mcconnellite (CuCrO2) / BLYP (remark: in its own antiferromagnetic order) / magnetic moment per formula unit 0.00 μB